RbBe3FeF9 (P1)
functional: PBE+U
volume of the unit cell: 399.8 Å³
number of formula units Z: 2
volume per atom: 14.28 Å³

MgPdZn (Amm2)
functional: GGA-PBEsol
volume of the unit cell: 181.2 Å³
number of formula units Z: 4
volume per atom: 15.10 Å³

YNbO4 (yttrium niobate) (P-4m2)
functional: SevenNet-0 (machine-learned potential)
volume of the unit cell: 69.98 Å³
number of formula units Z: 1
volume per atom: 11.66 Å³

Ru7Pt (Fmm2)
functional: r2SCAN meta-GGA
volume of the unit cell (Z = 4): 439.8 Å³

PdCu2Ga (P4/mmm)
functional: DFT-LDA
volume of the unit cell: 49.84 Å³
number of atoms in the cell: 4

Rb2SnAs2 (Ibam)
functional: r2SCAN+rVV10
volume of the unit cell (Z = 4): 720.6 Å³

PdNiGe2 (P4mm)
functional: GGA-PBEsol
volume of the unit cell: 56.64 Å³
number of formula units Z: 1

Mg7H12F2 (Cm)
functional: r2SCAN meta-GGA
volume of the unit cell: 643.4 Å³
number of atoms in the cell: 42